First-principles data

Task: estimate the DFT-r2SCAN result for AlCoFe2 (Pmmm, orthorhombic).
Answer: permittivity at 633 nm (ε1) -3.1 and permittivity at 633 nm (ε2) 17

Task: estimate the r2SCAN+rVV10 result for SnPd4Sb12 (Im-3, cubic).
Answer: permittivity at 633 nm (ε1) -2.1 and permittivity at 633 nm (ε2) 27

Task: estimate the DFT-r2SCAN result for Ga4AuSc5 (P4/mmm, tetragonal).
Answer: permittivity at 633 nm (ε1) -2.0 and permittivity at 633 nm (ε2) 22

Q: What does DFT-r2SCAN give for GaPt2Ca2Ge3 (Cm, monoclinic)?
A: The permittivity at 633 nm (ε1) is 1.4 and the permittivity at 633 nm (ε2) is 14.

Q: What does DFT-r2SCAN give for MgCoSi (Pnma)?
A: The permittivity at 633 nm (ε1) is 0.95 and the permittivity at 633 nm (ε2) is 16.

Task: estimate the DFT-r2SCAN result for Ba2RhC2 (P-3m1).
Answer: permittivity at 633 nm (ε1) 7.8 and permittivity at 633 nm (ε2) 6.7

Q: What does DFT-r2SCAN give for Sr5Ge7 (P-62m)?
A: The permittivity at 633 nm (ε1) is 10 and the permittivity at 633 nm (ε2) is 9.7.

Task: estimate the DFT-r2SCAN result for Ni6GaTe2 (I4mm).
Answer: permittivity at 633 nm (ε1) -9.7 and permittivity at 633 nm (ε2) 19

Q: What does DFT-r2SCAN give for Cu3BaGe2 (C2/m, monoclinic)?
A: The permittivity at 633 nm (ε1) is -2.4 and the permittivity at 633 nm (ε2) is 16.

Q: What does DFT-r2SCAN give for Ag3Pd2Mg4 (P-3m1, trigonal)?
A: The permittivity at 633 nm (ε1) is -14 and the permittivity at 633 nm (ε2) is 2.8.

Task: estimate the DFT-r2SCAN result for NiRh2Se4 (C2/m).
Answer: permittivity at 633 nm (ε1) 2.8 and permittivity at 633 nm (ε2) 20

Task: estimate the DFT-r2SCAN result for Zn4AgPd3 (Pmmm, orthorhombic).
Answer: permittivity at 633 nm (ε1) -11 and permittivity at 633 nm (ε2) 5.9

Task: estimate the DFT-r2SCAN result for Al2PtCa (Cmcm, orthorhombic).
Answer: permittivity at 633 nm (ε1) -4.1 and permittivity at 633 nm (ε2) 10

Q: What does DFT-r2SCAN give for Pt5Rh4Ti4 (I4/m, tetragonal)?
A: The permittivity at 633 nm (ε1) is 7.1 and the permittivity at 633 nm (ε2) is 33.

Q: What does DFT-r2SCAN give for Ag2Y2La (Cmcm, orthorhombic)?
A: The permittivity at 633 nm (ε1) is -4.8 and the permittivity at 633 nm (ε2) is 14.

Q: What does DFT-r2SCAN give for Ni3Si (P63/mmc)?
A: The permittivity at 633 nm (ε1) is -9.3 and the permittivity at 633 nm (ε2) is 20.